Simulation summary

According to r2SCAN+U, monoclinic CrFe₄LaSr₄O₁₅ (No. 8) has a chromium 3d occupation number per atom of 3.9, an occupied Cr 3d band center relative to the valence band maximum of -3.96 eV, an oxygen 2p occupation number per atom of 5.1 and an occupied O 2p band center relative to the valence band maximum of -2.63 eV.
According to r²SCAN, Sr3Pt8Sn (R3m) has a platinum 5d occupation number per atom of 9.1, a mean energy of the filled platinum 5d states measured from the Fermi level of -3.18 eV, a tin 5s occupation number per atom of 1.7, a mean energy of the filled tin 5s states measured from the Fermi level of -7.09 eV, a tin 5p occupation number per atom of 2.5 and a mean energy of the filled tin 5p states measured from the Fermi level of -3.89 eV.
At the r²SCAN level, beta-AgI₃O₈ shows a silver 4d occupation number per atom of 9.9, an occupied Ag 4d band center relative to the valence band maximum of -0.81 eV, an iodine 5p occupation number per atom of 2.2, an occupied I 5p band center relative to the valence band maximum of -5.81 eV, an oxygen 2p occupation number per atom of 4.8 and an occupied O 2p band center relative to the valence band maximum of -3.19 eV.
According to r²SCAN, Ti3Pd4 (R-3) has a titanium 3d occupation number per atom of 2.7, a mean energy of the filled titanium 3d states measured from the Fermi level of -2.27 eV, a palladium 4d occupation number per atom of 9.2 and a mean energy of the filled palladium 4d states measured from the Fermi level of -3.95 eV.